| compound | space group | case | method | remark | ΔH$_{f}$ [eV atom⁻¹] | measured |
|---|---|---|---|---|---|---|
| In$_{5}$BiSe | P2$_{1}$/m, monoclinic | - | r²SCAN+rVV10 | - | -0.15 | - |
| Ni$_{3}$B | Pnma, orthorhombic | - | optB86b-vdW | - | -0.26 | formation enthalpy = -88.9 kJ/mol (orthorhombic, 298 K) |
| Ta$_{2}$Co$_{12}$AlGa | I4/mmm, tetragonal | - | PET-OMat-S (machine-learned potential) | - | -0.18 | - |
| ScPoBr | Pmmn | - | r²SCAN+rVV10 | - | -1.46 | - |
| Sr3P2O2S6 | C2/m | - | hybrid DFT (HSE06) | - | -1.64 | - |
| C20H20N6O8Zn | P-1 | - | r²SCAN+rVV10 | - | -0.37 | - |
| Mn$_{2}$PdNi$_{9}$ | P4/mmm, tetragonal | - | DFT (r2SCAN) | doubtful: it includes the strain energy of another functional's geometry | -0.12 | - |
| CaZn$_{2}$Ga$_{2}$N$_{4}$ | Cm, monoclinic | - | PET-OMat-S (machine-learned potential) | - | -0.37 | - |
| AlB$_{4}$P$_{4}$Sb | Imm2, orthorhombic | - | MACE-MPA-0 (machine-learned potential) | - | -0.13 | - |
| Bi3OS2I3 | P31m | - | r²SCAN+rVV10 | - | -0.54 | - |
| LiDyW$_{2}$O$_{8}$ | P2/c, monoclinic | - | DFT (r2SCAN) | - | -2.76 | - |
| TaPtSe$_{4}$ | P$\bar{3}$m1, trigonal | SL with (m, n) = (1, 1) | RPA@r²SCAN | - | -0.62 | - |
| LaAu2Pb2 | I4/mmm | - | DFT (PBEsol) | - | -0.31 | - |
| Sc$_{3}$Pd$_{2}$Al$_{4}$ | C2/m, monoclinic | - | DFT (r2SCAN) | - | -0.73 | - |
| V12Sn2SiGe | Fm-3 | - | DFT (PBEsol) | - | -0.27 | - |
| CaMg$_{2}$BiP | P3m1, trigonal | - | r²SCAN+rVV10 | - | -0.86 | - |
| CaMg$_{2}$Zn | P4/nmm, tetragonal | - | DFT (r2SCAN) | - | -0.14 | - |
| Ti$_{3}$Co$_{5}$ | Cmmm, orthorhombic | - | DFT (r2SCAN) | - | -0.28 | - |
| Mg$_{2}$AgSn | P4/mmm, tetragonal | - | DFT (r2SCAN) | - | -0.12 | - |
| orthorhombic Ba2CeCdO5 | No. 46 | - | DFT (r2SCAN) | - | -2.78 | - |
| Ni$_{3}$PtGe$_{4}$ | P2$_{1}$/m, monoclinic | - | DFT (r2SCAN) | - | -0.32 | - |
| Ga$_{8}$SnSi$_{7}$O$_{28}$ | P1, triclinic | - | DFT (r2SCAN) | - | -2.45 | - |
| CuHgSeI | Pmma, orthorhombic | - | HSE06+D3 | - | -0.27 | - |
| Cd$_{5}$S$_{4}$Te | I$\bar{4}$, tetragonal | - | DFT (PBEsol) | - | -0.58 | - |
| cubic Laves phase NbCo$_{2}$ | - | - | optB86b-vdW | - | -0.17 | formation enthalpy = -13.7 kcal/mol (298 K) |
| NaLiZnTe$_{2}$ | P3m1, trigonal | - | r²SCAN+D3(BJ) | doubtful: it includes the strain energy of another functional's geometry | -0.91 | - |
| Zr$_{6}$Ni$_{16}$Si$_{7}$ G-phase | - | - | DFT (r2SCAN) | - | -0.79 | - |
| Rh$_{2}$Si | P$\bar{6}$, hexagonal | without spin polarization | DFT (r2SCAN) | - | -0.67 | - |
| Sc6MgPd5 | Immm | - | DFT (r2SCAN) | - | -0.75 | - |
| YIn2 | Imma | - | DFT (r2SCAN) | - | -0.56 | - |
| Cu2PtS4 | Imma | - | DFT (r2SCAN) | - | -0.32 | - |
| GaCrSe$_{2}$ | R$\bar{3}$m, rhombohedral | - | DFT (r2SCAN) | - | -0.56 | - |